Simulation summary

PBEsol gives ScLuO3 (P3m1) a unit cell volume (5 atoms) of 58.60 Å³.
r2SCAN predicts that RuBa3P3 (C2/m) has a unit cell volume of 867.2 Å³ and a number of atoms in the cell of 28.
r2SCAN gives Ti3S5 (C2/c) a unit cell volume of 582.2 Å³, a number of atoms in the cell of 32 and a volume per atom of 18.19 Å³.
r2SCAN gives Ni4CaAsP2 (P4/mmm) a unit cell volume (Z = 1) of 110.3 Å³.
LDA gives AgTlSe2 (P-31m) (remark: it relaxed far from the starting structure) a unit cell volume (Z = 6) of 631.2 Å³.
r2SCAN predicts that Mg2Na2Br3Cl3 (R3) has a unit cell volume (hexagonal axes) of 737.4 Å³ and a number of formula units Z of 3.
r2SCAN+D3(BJ)-ATM gives Hf5Se (C2/m) a unit cell volume (12 atoms) of 249.0 Å³.
PBEsol gives PdSnTe3Se (P3m1) a unit cell volume of 152.8 Å³ and a number of atoms in the cell of 6.
r2SCAN gives Ni2LuMgP2 (P-3m1) a unit cell volume of 91.45 Å³ and a number of formula units Z of 1.
r2SCAN gives UMg3N4 (I4/mmm) a unit cell volume of 182.6 Å³ and a number of formula units Z of 2.
r2SCAN+rVV10 gives Bi3Pt2Sb (P21) a unit cell volume of 296.9 Å³ and a number of atoms in the cell of 12.
PBEsol predicts that Ga5N3As2 (I4/mmm) has a unit cell volume (Z = 2) of 278.9 Å³.